Simulation summary

formula, space group, method, unit cell volume [Å³], number of atoms in the cell
K2RbH2F, I4/mmm, rSCAN, 265.3, 12